orthorhombic MnTeI in No. 59 by r2SCAN+rVV10 → manganese electric field gradient (Vzz) 2.83 ×10²¹ V/m², EFG asymmetry (Mn) 0.25, absolute value of eQV_zz/h at the manganese nucleus 22.6 MHz, highest zero-field quadrupole resonance frequency of the Mn nuclei 6.69 MHz, tellurium electric field gradient (Vzz) -12.5 ×10²¹ V/m², EFG asymmetry (Te) 0.33
orthorhombic Y3RhPt2InGe2 in No. 38 by r2SCAN meta-GGA → rhodium electric field gradient (Vzz) 7.83 ×10²¹ V/m², indium electric field gradient (Vzz) -5.02 ×10²¹ V/m², EFG asymmetry (In) 0.55, absolute value of eQV_zz/h at the indium nucleus 93.7 MHz, highest zero-field quadrupole resonance frequency of the In nuclei 15.2 MHz
rhombohedral YPd4In2Al in No. 166 by r2SCAN meta-GGA → aluminum electric field gradient (Vzz) -1.62 ×10²¹ V/m², EFG asymmetry (Al) 0.00, absolute value of eQV_zz/h at the aluminum nucleus 5.74 MHz, highest zero-field quadrupole resonance frequency of the Al nuclei 1.72 MHz
C12H16O3S in P21 by r2SCAN+rVV10 → sulfur electric field gradient (Vzz) -18.7 ×10²¹ V/m², EFG asymmetry (S) 0.28, absolute value of eQV_zz/h at the sulfur nucleus 31.3 MHz, highest zero-field quadrupole resonance frequency of the S nuclei 15.9 MHz
triclinic VN3S2Cl2 in No. 2 by r2SCAN+rVV10 → vanadium electric field gradient (Vzz) -5.51 ×10²¹ V/m², EFG asymmetry (V) 0.70, absolute value of eQV_zz/h at the vanadium nucleus 6.93 MHz, highest zero-field quadrupole resonance frequency of the V nuclei 1.41 MHz
triclinic Li2AgMnCl6 in No. 1 by r2SCAN+U → silver electric field gradient (Vzz) -4.79 ×10²¹ V/m², EFG asymmetry (Ag) 0.09, manganese electric field gradient (Vzz) -1.72 ×10²¹ V/m², EFG asymmetry (Mn) 0.25, absolute value of eQV_zz/h at the manganese nucleus 13.7 MHz, highest zero-field quadrupole resonance frequency of the Mn nuclei 4.06 MHz
tetragonal MgZn2Al2 in No. 139 by r2SCAN meta-GGA → magnesium electric field gradient (Vzz) 0.41 ×10²¹ V/m², EFG asymmetry (Mg) 0.00, absolute value of eQV_zz/h at the magnesium nucleus 1.97 MHz, highest zero-field quadrupole resonance frequency of the Mg nuclei 0.590 MHz, zinc electric field gradient (Vzz) -6.21 ×10²¹ V/m², EFG asymmetry (Zn) 0.00
rhombohedral Sc3Ir4Zn in No. 166 by r2SCAN meta-GGA → zinc electric field gradient (Vzz) -0.27 ×10²¹ V/m², EFG asymmetry (Zn) 0.00, absolute value of eQV_zz/h at the zinc nucleus 0.786 MHz, highest zero-field quadrupole resonance frequency of the Zn nuclei 0.236 MHz
InV6Se8 in P-1 by r2SCAN meta-GGA → indium electric field gradient (Vzz) 1.80 ×10²¹ V/m², EFG asymmetry (In) 0.50, absolute value of eQV_zz/h at the indium nucleus 33.6 MHz, highest zero-field quadrupole resonance frequency of the In nuclei 5.49 MHz
triclinic CoBO3 in No. 2 by r2SCAN+U → cobalt electric field gradient (Vzz) 13.9 ×10²¹ V/m², EFG asymmetry (Co) 0.09, absolute value of eQV_zz/h at the cobalt nucleus 141 MHz, highest zero-field quadrupole resonance frequency of the Co nuclei 30.2 MHz, boron electric field gradient (Vzz) 2.75 ×10²¹ V/m², EFG asymmetry (B) 0.05
hexagonal Zr6CoBi2 in No. 189 by r2SCAN meta-GGA → cobalt electric field gradient (Vzz) 8.12 ×10²¹ V/m², EFG asymmetry (Co) 0.00, absolute value of eQV_zz/h at the cobalt nucleus 82.5 MHz, highest zero-field quadrupole resonance frequency of the Co nuclei 17.7 MHz, bismuth electric field gradient (Vzz) 2.35 ×10²¹ V/m², EFG asymmetry (Bi) 0.00
orthorhombic LiTlNpS3 in No. 63 by r2SCAN meta-GGA → lithium electric field gradient (Vzz) -0.086 ×10²¹ V/m², EFG asymmetry (Li) 0.52, absolute value of eQV_zz/h at the lithium nucleus 0.083 MHz, highest zero-field quadrupole resonance frequency of the Li nuclei 0.043 MHz, thallium electric field gradient (Vzz) -4.18 ×10²¹ V/m², EFG asymmetry (Tl) 0.61